Computed values

| Formula | Symmetry | Functional | Mean absorption of a small sphere in water from 700 to 1350 nm [μm² per μm³] | Mean absorption of a small sphere in water from 400 to 700 nm [μm² per μm³] |
|---|---|---|---|---|
| trigonal In₇Nb₂C | P3̄m1 | r²SCAN | 1.7 | 6.9 |
| tetragonal Sn₃Pd₂NiMg₃ | I4̄m2 | r²SCAN | 2.6 | 35.2 |
| Cd7Sb2 | R-3m | r2SCAN+rVV10 | 1.9 | 8.4 |
| orthorhombic Sn₂PdCa | Cmcm | r²SCAN | 7.6 | 15.7 |